monoclinic CdGeO3 (C2/c, No. 15); r2SCAN+rVV10; magnetic moment per formula unit 0.00 μB
IrZn (P-6m2); r²SCAN; net moment m per formula unit 0.00 μ_B
tetragonal WMoV2O10 (P-4, No. 81); HSE06+D3(BJ) (remark: not the ground state); net magnetic moment 2.00 μB per formula unit
La3AlI3 (Pm-3m); r²SCAN; net magnetic moment 0.00 μB per formula unit